Calculated properties

Crystal & Symmetry & Theory & Result \\
\hline
hexagonal NiW4S8 & P63mc, hexagonal & r2SCAN & volume of the unit cell (Z = 2) 450.6 Å³; volume per atom 17.33 Å³ \\
orthorhombic PbTiCSn & Pmm2, orthorhombic & LDA & volume of the unit cell (Z = 1) 83.75 Å³ \\
cubic NaReO3 & Pm-3m, cubic & PBEsol & volume of the unit cell 56.50 Å³; number of atoms in the cell 5; volume per atom 11.30 Å³ \\
monoclinic Ru4AgRh3Co6 & Pm, monoclinic & PBEsol & volume of the unit cell 176.5 Å³; number of atoms in the cell 14; volume per atom 12.61 Å³ \\
hexagonal NaMgP & P-6m2, hexagonal & r2SCAN & volume of the unit cell (Z = 1) 71.44 Å³ \\
rhombohedral K3RbSeTe4 & R3m, rhombohedral & PBE & volume of the unit cell (hexagonal axes, Z = 3) 1172 Å³; volume per atom 43.41 Å³ \\
trigonal Rh4IrPt7 & P-3m1, trigonal & r2SCAN & volume of the unit cell (12 atoms) 176.3 Å³ \\
NaBrF6 & R-3m & r2SCAN & volume of the unit cell (hexagonal axes) 361.6 Å³; number of formula units Z 3 \\